Simulation summary

MgCo (No. 227) by r2SCAN meta-GGA => unit cell volume 1463 Å³, number of atoms in the cell 96, volume per atom 15.24 Å³
C15 HfZn2 (No. 227) by revPBE => unit cell volume 405.8 Å³, number of atoms in the cell 24